DFT results

r2SCAN+rVV10 gives rhombohedral Cu$_{3}$SiTe in R$\bar{3}$m, No. 166 an enthalpy of formation of 0.05 eV atom⁻¹.

r2SCAN+U+rVV10 predicts that monoclinic F$_{4}$FeH$_{12}$N$_{3}$O$_{6}$P$_{2}$ in P2$_{1}$/m, No. 11 has an enthalpy of formation of -1.47 eV atom⁻¹.

r²SCAN predicts that a random alloy of In2SiGeO7 in C2/m has an enthalpy of formation of -2.17 eV atom⁻¹.

SCAN+rVV10 gives hexagonal LuN$_{2}$V in P6$_{3}$/mmc, No. 194 an enthalpy of formation of -1.59 eV atom⁻¹.